First-principles data

| compound | symmetry | method | formation enthalpy [eV/atom] |
|---|---|---|---|
| Ti<sub>2</sub>W | C2/m | SevenNet-l3i5 (machine-learned potential) | -0.1 |
| KNaCdS<sub>2</sub> | P2/c | LDA | -0.9 |
| Ga<sub>5</sub>Al<sub>3</sub>N<sub>8</sub> | Amm2 | PET-OMAD-S (machine-learned potential) | -0.9 |
| Cd<sub>4</sub>TaNbN<sub>6</sub> | C2 | r2SCAN | -0.3 |